First-principles data

BaBi2O4 [C2/m] by Meep, on r²SCAN+rVV10 with the gap of HSE06 -> wire-grid extinction ratio at 193 nm 57.2 dB, wire-grid transmittance at 193 nm 28 %
interfacial aluminum impurity on silicon lattice sites, PtSi(110) on Si(111), impurity sheet density 1.3×10¹⁴ cm⁻² by HSE06 (remark: an idealized interface; the same calculation in r2SCAN failed its lab check) -> electron barrier 0.64 eV, hole barrier 0.51 eV
ScNbO₄ (scandium orthoniobate) [#12] by r2SCAN -> isochoric specific heat at 298 K 0.556 J/(g K)
BiPS4 [Ibca], interstitial H by HSE06 -> transition level above valence band (+1/-1) 2.12 eV, transition level below conduction band (+1/-1) 0.17 eV
OsOF₅ (osmium(VII) oxide pentafluoride) [#62] by HSE06 -> computed band gap 2.8 eV
Sn₃S₄ [#12] by r²SCAN+rVV10 -> highest phonon frequency 330 cm-1, highest longitudinal phonon frequency at gamma 330 cm-1, mean phonon frequency 163 cm-1, Debye temperature of the mean phonon frequency 313 K, widest phonon gap 0 cm-1, zero point energy 30.4 meV/atom
Ba₂CaMoO₆ [#12] by r2SCAN -> field gradient Vzz (Ba) -2.07 ×10²¹ V/m², field gradient's asymmetry (Ba) 0.68, quadrupole coupling size (Ba) 11.8 MHz, highest NQR line (Ba) 6.35 MHz, field gradient Vzz (Ca) 0.25 ×10²¹ V/m², field gradient's asymmetry (Ca) 0.91
ullmannite-type IrBiSe by r2SCAN -> lattice constant a 6.345 Å; vs measured: a = 6.29 Å (pyrite type, 298 K, ordered)
SrPbSn₂O₆ [#44] by r2SCAN -> computed smallest direct gap 2.781 eV
BiCu₃Se₄ [#31] by r2SCAN -> shear modulus 14.5 GPa, Young's modulus 40.4 GPa, Poisson ratio 0.39, density 6.37 g/cm³, hydrostatic bulk modulus 63.1 GPa, universal anisotropy index 0.35
half-Heusler ScAuSn, v(Au) defect, under the most favorable growth conditions for the defect by r²SCAN with HSE06 band edges -> formation energy with Fermi level at valence band top (charge 0) 0.97 eV, formation energy with Fermi level at valence band top (charge -1) 1.00 eV
Mg₄Ag₃ [#139] by PET-OMAD-S (machine-learned potential) -> lowest optical phonon at the zone centre (negative if imaginary) 67.85 cm⁻¹